crystal, space group, system, method, calculated band gap [eV]
Rb2Cd2SSe2, C2/m, "(110) surface, 4.1 Å film", HISS, 3.31
Sc4Nb2N3S3, C2/c, -, HSE06, 0.00